crystal & symmetry & theory & result \\
\hline
Bi2Mo2O9 & P21/c & r2SCAN+D4 & unit cell volume 1537 Å³; number of formula units Z 8 \\
orthorhombic CaTi2O5 & Pmmn & DFT-PBE & unit cell volume 214.6 Å³; number of formula units Z 2; volume per atom 13.41 Å³ \\